First-principles data

Task: estimate the r2SCAN + spin-orbit coupling result for electrons in KBe2(BO3)F2 (R-3c).
Answer: Seebeck coefficient at 300 K (doping 1e+18 per cm³) -425 μV/K, Seebeck coefficient at 300 K (doping 1e+19 per cm³) -233 μV/K and Seebeck coefficient at 300 K (doping 1e+20 per cm³) -78 μV/K

Task: estimate the HSE06 + spin-orbit coupling result for hole-type charge carriers in InSbSe$_4$ (P2/m).
Answer: Seebeck coefficient at 300 K (doping 1e+18 per cm³) 24 μV/K, Seebeck coefficient at 300 K (doping 1e+19 per cm³) 255 μV/K, Seebeck coefficient at 300 K (doping 1e+20 per cm³) 135 μV/K and Seebeck coefficient at 300 K (doping 1e+21 per cm³) 57 μV/K

Q: What does r2SCAN + spin-orbit coupling give for electrons in the conduction band of orthorhombic LiInS$_2$?
A: The Seebeck coefficient at 300 K (doping 1e+18 per cm³) is -355 μV/K, the Seebeck coefficient at 300 K (doping 1e+19 per cm³) is -171 μV/K and the Seebeck coefficient at 300 K (doping 1e+20 per cm³) is -50 μV/K.

Task: estimate the HSE06 + spin-orbit coupling result for holes in Ag2SiS3 (Cc).
Answer: Seebeck coefficient at 300 K (doping 1e+18 per cm³) 704 μV/K, Seebeck coefficient at 300 K (doping 1e+19 per cm³) 506 μV/K, Seebeck coefficient at 300 K (doping 1e+20 per cm³) 312 μV/K and Seebeck coefficient at 300 K (doping 1e+21 per cm³) 137 μV/K

Q: What does r2SCAN + spin-orbit coupling give for hole-type charge carriers in Ba$_2$LuSbO$_6$ (Fm$\bar{3}$m)?
A: The Seebeck coefficient at 300 K (doping 1e+18 per cm³) is 797 μV/K, the Seebeck coefficient at 300 K (doping 1e+19 per cm³) is 599 μV/K, the Seebeck coefficient at 300 K (doping 1e+20 per cm³) is 400 μV/K and the Seebeck coefficient at 300 K (doping 1e+21 per cm³) is 204 μV/K.

Task: estimate the r2SCAN + spin-orbit coupling result for electrons in the conduction band of SrAs$_2$O$_6$ (P$\bar{3}$1m).
Answer: Seebeck coefficient at 300 K (doping 1e+18 per cm³) -398 μV/K, Seebeck coefficient at 300 K (doping 1e+19 per cm³) -208 μV/K and Seebeck coefficient at 300 K (doping 1e+20 per cm³) -66 μV/K

Task: estimate the HSE06 + spin-orbit coupling result for electrons in the conduction band of Al$_{10}$Si$_2$O$_{19}$ (Pm).
Answer: Seebeck coefficient at 300 K (doping 1e+18 per cm³) -431 μV/K, Seebeck coefficient at 300 K (doping 1e+19 per cm³) -239 μV/K and Seebeck coefficient at 300 K (doping 1e+20 per cm³) -81 μV/K

Q: What does HSE06 + spin-orbit coupling give for electrons in the conduction band of Y$_2$SiO$_4$Se (Pbcm)?
A: The Seebeck coefficient at 300 K (doping 1e+18 per cm³) is -602 μV/K, the Seebeck coefficient at 300 K (doping 1e+19 per cm³) is -404 μV/K, the Seebeck coefficient at 300 K (doping 1e+20 per cm³) is -212 μV/K and the Seebeck coefficient at 300 K (doping 1e+21 per cm³) is -76 μV/K.